Simulation summary

Calculations on Sn4H8N2S2 [C2/c, monoclinic] with DFT (LDA) yield a computed band gap of 1.32 eV. Calculations on Cd4ZnS5 [R3m] with GW (G0W0@r²SCAN) yield a computed band gap of 2.43 eV. Calculations on a (010) slab of Hf6In5Sb [Cmmm, orthorhombic] (19.8 Å thick film) with mBEEF yield a computed band gap of 0.00 eV. With r²SCAN+rVV10, we obtain for GeH6C2P2O6 [P63] a computed band gap of 5.56 eV.